| formula | symmetry | method | result |
|---|---|---|---|
| MgMnS4V | Imm2 | r2SCAN meta-GGA | ω_max 392 cm^-1; phonon band centre 226 cm^-1; equivalent Debye temperature for the first phonon frequency moment 433 K; maximum phonon gap width Δω_max 26 cm^-1; zero-point energy correction 41.9 meV atom⁻¹; isochoric specific heat capacity (298 K) 0.606 kJ/(kg K) |
| ScZr2 | Cmcm | r2SCAN meta-GGA | Fermi-surface rms of the electron group velocity 0.33 ×10⁶ m/s; ħω_ln 16 meV; α²F(ω)/ω-weighted RMS phonon energy 18 meV; λ⟨ω²⟩ 140 meV²; λ-weighted median phonon energy 17 meV; highest phonon energy ħω_max 28 meV |
| Mn2Pt8Ta | C2/m | r2SCAN meta-GGA | Ta 5d partial density of states at the Fermi level per eV per Ta atom 0.75; Mn 3d partial density of states at the Fermi level per eV per Mn atom 0.31; Pt 5d partial density of states at the Fermi level per eV per Pt atom 0.64 |
| InSTe | Cmcm | r2SCAN+rVV10 | density of states at the Fermi level 0.16 per eV per atom |